Calculated properties

Compound & Space group & Case & Functional & Remark & Result \\
\hline
orthorhombic rubidium sodium lead bromide Rb2NaPbBr5 & Cmc21, No. 36 & - & r2SCAN+rVV10 & - & average Rb Bader charge 0.85 e; average Na Bader charge 0.86 e; average Pb Bader charge 1.20 e; average Br Bader charge -0.75 e \\
cubic Co-Al compound Co7Al & Fm-3m, No. 225 & +1.5% uniaxial strain along [001] & r2SCAN & - & average volume per atom 11.1 Å^3/atom \\
orthorhombic Sr-Au-In compound Sr2AuIn2 & Amm2, No. 38 & - & r2SCAN & - & Fermi-level density of states g(E_F) in the presence of SOC 0.45 per eV per atom \\
tetragonal VSiO(PO4)2 & P4/ncc, No. 130 & - & r2SCAN+U & - & principal EFG component V_zz at the V site 6.04 ×10²¹ V/m²; quadrupole asymmetry parameter for vanadium 0.00; absolute value of the nuclear quadrupole coupling constant of vanadium 7.60 MHz; V NQR frequency ν_NQR (highest line) 1.63 MHz; principal EFG component V_zz at the Si site -0.68 ×10²¹ V/m²; quadrupole asymmetry parameter for silicon 0.00 \\
BaCu13 & Fm-3c & - & r2SCAN & - & rms Fermi velocity 0.64 ×10⁶ m/s; sum of the spin-up and spin-down DOS at the Fermi energy 0.36 per eV per atom; electron–phonon transport coupling constant λ_tr 0.19; median phonon energy weighted by α_tr²F(ω)/ω 17 meV; median phonon energy weighted by contribution to the resistivity at 77 K 14 meV \\
tetragonal Mg-Pd-Pt compound MgPd2Pt5 & I4/mmm, No. 139 & - & r2SCAN & - & Fermi-level density of states g(E_F) in the presence of SOC 0.91 per eV per atom \\
monoclinic N2BrCl & C2/c, No. 15 & - & r2SCAN+rVV10 & - & avg. Bader vol. (N) 18.9 Å3; avg. Bader vol. (Br) 32.0 Å3; avg. Bader vol. (Cl) 29.3 Å3 \\
orthorhombic Ag2SO2 & Fdd2, No. 43 & - & PBEsol & doubtful: the cell and its end members may not have kept one structure & excess enthalpy over a mechanical mixture of Fdd2 Ag2O3 and Fdd2 Ag2S3 50.53 meV atom⁻¹ \\